First-principles data

DFT-r2SCAN predicts that Rh2Al (space group Cmcm) has a unscreened plasma energy of free electrons of 4.63 eV, a least unscreened plasma energy over polarisations of 3.63 eV, a lowest plasmon of 17.80 eV, a plasmonic quality −ε1/ε2 at 633 nm of 0.47, a sunlight absorbed by an opaque piece of 34 % and a daylight through a 10 nm film of 23 %.

r2SCAN+U+rVV10 gives Br1 Cl3 Cr2 (space group Pm, No. 6) an electron mass (along b) of 1.0 m_e and an electron mass (along c) of 1.7 m_e.

DFT-r2SCAN predicts that Ga1 Li1 N2 Sr1 (space group C2/m, No. 12) (at 600 K) has a frequency below which heat is carried in 100 nm grains (50%) of 61 cm-1 and a frequency below which heat is carried in 100 nm grains (90%) of 190 cm-1.

r2SCAN's bands fitted to HSE06's (with spin-orbit coupling) predicts that ferrielectric copper indium thiophosphate has a band gap of the bands used, in HSE06 with spin-orbit coupling of 2.67 eV.

r2SCAN+rVV10 predicts that ThCl4 (001) grown on BaSnO3 (100), fit 2 has a work of separation of 0.836 J/m², a shortest distance across of 2.10 Å and an interface dipole of 3.02 eV.

r2SCAN+rVV10 gives YB2 (10-11) grown on K2PdCl4 (001) a shortest distance across of 2.16 Å and an interface dipole of 0.78 eV.

r2SCAN+rVV10 gives Ag2 Na2 Se4 Th1 (space group C2/m, No. 12) a hole mass (along b) of 0.29 m_e, a hole mass (at 17° from c) of 2.2 m_e and a hole mass (at 17° from the normal to the bc plane) of 4.2 m_e.

r2SCAN+U gives Co1 O4 V1 (space group Cmcm, No. 63) (at 600 K) a lattice thermal conductivity within one 100 nm grain (a) of 9.7 W/(m K), a lattice thermal conductivity within one 100 nm grain (b) of 9.7 W/(m K) and a lattice thermal conductivity within one 100 nm grain (c) of 12 W/(m K).

DFT-HSE06 gives F5 Ge4 O29 Y14 (space group P1, No. 1) a theoretical least direct gap of 2.23 eV.

DFT-HSE06 gives a neutral Al-on-As antisite (site 2 of 4) in Al7P3As4 (space group R3m) (56-atom cell) a theoretical gap between filled and empty levels of 0.000 eV.

DFT-r2SCAN predicts that LiSCN (lithium rhodanide) (space group Pnma, No. 62) has a formation energy of -0.4 eV/atom.

DFT-r2SCAN predicts that Gd3Cu2Ge4 (space group C2/m) has a net magnetic moment of 2.4 μB/atom.